First-principles data

Na2Zn3Te4 [P-43m, no. 215] / SevenNet-0 (machine-learned potential) / unit cell volume (9 atoms): 276.9 Å³
InGa2BSb4 [R3m, no. 160] / r2SCAN / cell volume (hexagonal axes): 664.2 Å³ / number of atoms in the cell: 24